* SnSc2C (space group R-3m): r2SCAN principal component of the electric field gradient at the scandium site 1.14 ×10²¹ V/m², EFG asymmetry (Sc) 0.00, unsigned quadrupole coupling constant (QCC) of Sc 6.08 MHz, maximum scandium nuclear quadrupole resonance (NQR) frequency 1.30 MHz, principal component of the electric field gradient at the tin site -37.3 ×10²¹ V/m², EFG asymmetry (Sn) 0.00
* Ni2HoSi2 (space group I4/mmm): r2SCAN enthalpy of formation -0.88 eV atom⁻¹
* UTlOBr4 (space group C2/m): r2SCAN+rVV10 maximum sphere-projected spin moment 0.94 μ_B
* ordered Zr2Se0.75S0.25 (space group Imm2): HSEsol calculated energy band gap 0.00 eV
* MgZnSe2 (space group Pna21), Mg vacancy, in the growth that favours it most: r2SCAN+rVV10 with HSE06 band edges E_form (E_F at midgap) 1.35 eV
* TiFeBi2O6 (space group P1): r2SCAN+U E(VB) − E(VB−1) in the spin channel of the valence-band maximum 0.95 eV
* InPt4La2Ge3 (space group P-4m2): r2SCAN plasma energy 4.20 eV, root mean square (RMS) electron velocity on the Fermi surface 5.12 ×10⁵ m/s, ρ_0λ product 15.3 ×10⁻¹⁶ Ω m², ω_p,min 2.61 eV, plasma frequency along the direction where it is highest 4.80 eV, figure of merit ρλ along the optimal transport axis 11.7 ×10⁻¹⁶ Ω m²
* HoNaSiO4 (space group Pnma): r2SCAN energy offset between the first and second valence bands 0.00 eV